r2SCAN meta-GGA predicts that Ra3Bi2O6 [Cmcm, No. 63] (no spin) has a theoretical band-gap energy of 1.07 eV.